First-principles data

Within r2SCAN meta-GGA, MgAlH5 (#20) is found to have a convex hull distance ΔE_hull of 9 meV per atom, a cohesion energy of 2.57 eV/atom and a ρ of 1.50 g/cm³.
amorphous Zr52Al24Si19Hf5 oxynitride with 36% N was studied in r²SCAN+rVV10 (remark: a learned potential made the glass; this method failed its lab check; its conductivities tend to be low), where its κAF at 600 K equals 1.13 W/m-K.